Computed values

formula  symmetry  theory  crystal density [g/cm^3]  formation energy ΔE$_{cp}$ relative to the most competing phases [meV atom⁻¹]  cohesion energy [eV/atom]
Mg$_{31}$PtC$_{48}$  #8  r²SCAN  2.91  171  5.16